Task: estimate the DFT-r2SCAN result for AlTi<sub>3</sub>O [Cmcm].
Answer: energy above hull 2 meV/atom, cohesive energy 5.48 eV/atom, states at Fermi level 0.57 per eV per atom, unenhanced Sommerfeld coefficient 6.70 mJ/(mol K²) and density 4.52 g/cm³

Q: What does r2SCAN+U give for NpAg<sub>3</sub>F<sub>8</sub> [I4/mmm]?
A: The energy above hull is 5 meV/atom, the states at Fermi level is 0.64 per eV per atom, the unenhanced Sommerfeld coefficient is 18.1 mJ/(mol K²), the density is 6.85 g/cm³ and the states at Fermi level with spin-orbit coupling is 0.67 per eV per atom.

Task: estimate the r2SCAN+rVV10 result for Bi<sub>2</sub>InNa<sub>3</sub> [P2<sub>1</sub>/c].
Answer: energy above hull 0.0 meV/atom, cohesive energy 2.28 eV/atom, states at Fermi level 0.003 per eV per atom, unenhanced Sommerfeld coefficient 0.036 mJ/(mol K²), density 5.61 g/cm³ and formation energy with spin-orbit coupling -0.420 eV/atom

Q: What does DFT-r2SCAN give for Au<sub>4</sub>CaSi<sub>2</sub> [Cmmm]?
A: The energy above hull is 0.0 meV/atom, the cohesive energy is 4.00 eV/atom, the states at Fermi level is 0.37 per eV per atom, the unenhanced Sommerfeld coefficient is 6.16 mJ/(mol K²), the density is 11.29 g/cm³ and the formation energy with spin-orbit coupling is -0.426 eV/atom.